## UMoN4 (P4/mmm)
SevenNet-0 (machine-learned potential) results
conventional cell volume (6 atoms): 67.32 Å³

## Sc2TiBe3 intermetallic (P6_3/mmc)
r2SCAN results
conventional cell volume: 178.0 Å³
number of formula units Z: 2